Calculations on AlHg2AgTe4 in #121 (species: H2O) with r2SCAN+rVV10 yield an energy given off on taking up H2O of 2.18 eV per molecule and a mass that the first step takes up as H2O of 2.6 %.